DFT results

PdPt14As (space group Amm2)
functional: r2SCAN meta-GGA
occupation n_4p per As atom: 3.2
band center ε_4p − EF of occupied As states: -5.47 eV